{"compound": "KBe2B3O7", "space_group": "C2/c", "method": "DFT-r2SCAN", "cell volume [Å³]": 554.3, "number of formula units Z": 4}